Formula & Symmetry & System & Functional & Remark & Result \\
\hline
monoclinic K2Cd2TeO6 & C2/m & - & r2SCAN & - & energy above hull 0.0 meV/atom; cohesive energy 3.59 eV/atom; density 5.06 g/cm³; formation energy with spin-orbit coupling -1.480 eV/atom \\
rhombohedral Ra4AcMn3O12 & R-3m & - & r2SCAN+U & - & states at the Fermi level 0.47 per eV per atom \\
monoclinic SnRuS & P2_1/c & - & r2SCAN & - & resistivity times mean free path along worst axis 49.9 ×10⁻¹⁶ Ω m² \\
rhombohedral SbSiSe3 & R-3 & - & HSE06+SOC & - & undoped Seebeck coefficient (a, 600 K) -569 μV/K; undoped Seebeck coefficient (a, 900 K) -340 μV/K; undoped Seebeck coefficient (c, 600 K) 314 μV/K; undoped Seebeck coefficient (c, 900 K) 284 μV/K \\
monoclinic BaHg2(AsO4)2 & C2/m & - & r2SCAN & - & volume 16.7 Å³/atom \\
hexagonal SrLaIn & P6_3/mmc & - & r2SCAN & - & plasmonic quality −ε1/ε2 at 633 nm 0.23; sunlight absorbed by an opaque piece 45 %; daylight through a 10 nm film 29 %; width of hyperbolic range 0.00 eV; mean interband ε2 from 800 to 2500 nm 30 \\
monoclinic Cu4PtO5 & P2/m & - & r2SCAN & - & distance to the next valence band of its spin 0.05 eV \\
rhombohedral CaMg2WO6 & R3 & - & r2SCAN & - & strongest infrared line 499 cm-1; strongest infrared line's intensity 2485 km/mol; total infrared intensity 9139 km/mol; highest polar longitudinal frequency 804 cm-1 \\
tetragonal CaLaIn2 & P4/mmm & - & r2SCAN & - & mean Bader basin volume (Ca) 15.4 Å³; mean Bader basin volume (La) 26.6 Å³; mean Bader basin volume (In) 38.2 Å³ \\
La3Al2I2 & C2/m & - & r2SCAN+rVV10 & - & theoretical band gap 0.00 eV \\
monoclinic W3MoS7O & Pm & - & rVV10 & - & mean electron mass 0.69 m_e \\
orthorhombic Ni2AgCu5 & Pmm2 & - & TASK & - & density of states within about 0.2 eV of the Fermi level 0.442 states/eV per atom \\
monoclinic Sr2Pb2HoCu3O8 & P2_1/c & - & r2SCAN & - & energy of formation -1.94 eV/atom \\
orthorhombic Y4Ni13C4 & Cmmm & - & r2SCAN & - & states at the Fermi level 0.44 per eV per atom \\
tetragonal CaAg2Si2 & I4/mmm & - & r2SCAN & - & bulk modulus 84 GPa \\
orthorhombic ordered Ga0.2Al0.8P & Imm2 & magnesium-on-gallium substitution (MgGa) & HSE06 & further charges may be stable & transition level above valence band (0/-1) 0.14 eV; transition level below conduction band (0/-1) 2.13 eV \\
monoclinic K2Hg3Si2S8 & C2 & - & HSE06 & - & theoretical band gap 2.43 eV \\
rhombohedral AuGaO2 & R-3m & at p = 5 GPa & r2SCAN+rVV10 & - & volume 11.6 Å³/atom \\
monoclinic Tl2TeI4Cl2 & C2/m & - & r2SCAN+rVV10 & - & quadrupole coupling size (I) 867 MHz; highest NQR line (I) 259 MHz; field gradient Vzz (Cl) 16.3 ×10²¹ V/m²; field gradient's asymmetry (Cl) 0.12; quadrupole coupling size (Cl) 32.3 MHz; highest NQR line (Cl) 16.2 MHz \\
Ba3In2Te6 & C2/c & - & r2SCAN+rVV10 shifted to the HSE06 gap & - & theoretical onset above band gap 0.28 eV; onset of direct absorption at 10 per μm 2.57 eV; direct absorption at 589 nm 0.00 per μm; efficiency of an ideal solar cell 0.5 μm thick by direct absorption 13.5 % \\
HfZrTiNi4As4 & Pm & - & r2SCAN & - & resistivity times mean free path along worst axis 225 ×10⁻¹⁶ Ω m² \\
monoclinic Mg5In5Ga2 & C2/m & - & r2SCAN & - & electrons per atom (filled shells, Ga 4p) 2.3; band centre from the Fermi level (filled shells, Ga 4p) -3.33 eV \\
Sc6PSe3S2 & C2/m & - & r2SCAN & - & elastic constant (C46) 22.5 GPa \\
monoclinic InGaZnO4 & P2/m & nitrogen-on-oxygen substitution adjacent to an aluminum-on-gallium substitution (NO–AlGa), ordered alloy & r2SCAN & - & metastable transition level above valence band (+3/+2) -0.24 eV; metastable transition level above valence band (+2/+1) 0.22 eV; metastable transition level above valence band (+1/0) -0.12 eV \\